Calculated properties

DFT-HSE06 gives SbTeCl (space group Pnma) a calculated direct band gap of 1.67 eV.

r2SCAN+rVV10 gives KBi(IO3)4 (space group Cc) an ε_s of 20.3.